First-principles data

chalcopyrite MgSnP₂(110) by the study of adsorption in HSE06+D4 (starting from r2SCAN+rVV10's structures) → ΔE_H* (HSE06+D4) -0.47 eV